First-principles data

Compound; Space group; Functional; Lowest optical phonon frequency at Γ (imaginary shown as negative) [cm-1]
W₂IrAg; Pmm2; SevenNet-l3i5 (machine-learned potential); 62.34